Computed values

crystal & space group & case & theory & remark & result \\
\hline
Sc4GeTe4 & #12 & Ge–Te exchange defect, charge: 0 & r2SCAN+rVV10 & - & E_f (close antisite pair) 1.11 eV \\
AuBiOSe & #129 & - & MACE-MPA-0+D3(BJ) (machine-learned potential) & without LO-TO splitting & top zone-centre optical mode 388 cm^-1 \\
LaAg2Zn3 & #191 & - & DFT (r2SCAN) & - & ρa(300 K) 27 uOhm cm; resistivity ρc at T = 300 K 22 uOhm cm \\
Ta3VC4 & #221 & - & PET-MAD-S 1.6 (machine-learned potential) & - & B0 254 GPa \\
Na3Sm2YS6 & #12 & - & hybrid DFT (HSE06) & 4f levels left out & calculated Eg 3.2 eV \\
SrPd2Ga4 & #62 & - & DFT (r2SCAN) & - & ħω_p 4.21 eV; rms Fermi velocity ⟨v_F²⟩^(1/2) 6.56 ×10⁵ m/s; bulk resistivity × electron mean free path 19.1 ×10⁻¹⁶ Ω m²; lowest plasma frequency ωp 3.02 eV; ωp,max 5.57 eV; electrical resistivity times electron mean free path (ρ·λ) for transport along the best axis 11.3 ×10⁻¹⁶ Ω m² \\
Tl3Bi2PuSe6 & #12 & - & hybrid DFT (HSE06) & - & calculated Eg^dir 1.64 eV \\
In5S5Br & #31 & - & HSE06 with spin–orbit coupling & - & Seebeck coefficient S (undoped, DOS scattering, 900 K) -65 μV/K \\
Ba2Sr2As2O & I4/mmm & - & DFT (PBEsol) & - & θD from elastic constants 261.0 K \\
La3Cr2N6 & #139 & spins alternating (100) planes & AM05 & doubtful: a label or description may not fit the structure that was computed & largest on-site spin moment 0.818 μB \\
MgPd6Au2 & #12 & - & hybrid DFT (HSE06) & - & calculated Eg 0.0 eV \\
HgZnCdSe3 & #9 & +2% uniaxial strain along [010] & Stillinger-Weber (force field) & - & strain energy 2.184 meV per atom; σ (uniaxial, tension positive) 1.371 GPa \\